According to r2SCAN, GaAuTi (Immm, No. 71) has an energy above hull (E_hull) of 31 meV per atom, an atomisation energy per atom of 4.11 eV atom⁻¹, a D(E_F) of 0.45 per eV per atom, a bare Sommerfeld coefficient of 3.18 mJ/(mol K²), a mass density of 10.64 g/cm^3 and a ΔH_f (incl. SOC) of -0.485 eV atom⁻¹.